DFT results

ScInN2 (space group Pna21)
functional: r²SCAN
unit cell volume: 239.0 Å³
number of formula units Z: 4

indium niobium oxide In5Nb11O30 (space group R3m)
functional: r²SCAN
unit cell volume (hexagonal axes, Z = 3): 2053 Å³
volume per atom: 14.88 Å³

gallium ruthenium niobium oxide GaRuNbO6 (space group P-1)
functional: r2SCAN+U
unit cell volume (18 atoms): 194.6 Å³

iridium cobalt silicide Ir3CoSi2 (space group Pmc2_1)
functional: GGA-PBEsol
cell volume: 152.3 Å³
number of atoms in the cell: 12

Na3MoO4Cl (space group P4/nmm)
functional: MS2
cell volume V (Z = 2): 294.7 Å³
volume per atom: 16.37 Å³

InSnSb (space group F-43m)
functional: MS2
conventional cell volume: 371.7 Å³
number of atoms in the cell: 12

TeOBr2 (space group Pca2_1)
functional: HSE06+D3(BJ)
remark: doubtful: it relaxed to a cell whose proportions differ from the given one's by over 8%
unit cell volume (16 atoms): 396.8 Å³

actinium nickel carbide AcNiC2 (space group Cc)
functional: r²SCAN
unit cell volume (Z = 4): 238.4 Å³
volume per atom: 14.90 Å³

indium zirconium nitride InZr4N3 (space group P6_3/mmc)
functional: r²SCAN
unit-cell volume (16 atoms): 235.4 Å³

ZrZnAl2 intermetallic (space group P4/mmm)
functional: r²SCAN
volume of the unit cell: 66.83 Å³
number of formula units Z: 1

TaNb2TiCo8 intermetallic (space group P3m1)
functional: GGA-PBEsol
remark: doubtful
cell volume: 145.5 Å³
number of formula units Z: 1

strontium calcium ruthenium hydride SrCaRuH6 (space group F-43m)
functional: HSE
cell volume: 404.6 Å³
number of formula units Z: 4

ScBP2 (space group P3m1)
functional: MACE-MPA-0 (machine-learned potential)
remark: doubtful: it relaxed to a cell whose proportions differ from the given one's by over 8%
volume of the unit cell (Z = 1): 64.32 Å³

La2Pd3CuAl4 intermetallic (space group P-4m2)
functional: r²SCAN
unit cell volume: 195.1 Å³
number of formula units Z: 1

GaBN2 (space group P3m1)
functional: PET-OMat-S (machine-learned potential)
volume of the conventional unit cell (Z = 1): 35.22 Å³

ordered In0.75Ga1.25O3 (space group Ia-3d)
functional: r²SCAN
volume of the unit cell (160 atoms): 1776 Å³